Simulation summary

With r2SCAN+rVV10, we obtain for the (100) surface plane of Be$_{2}$GeTe$_{4}$ [I$\bar{4}$, #82] a γ$_{surf}$ of 0.49 J m-2.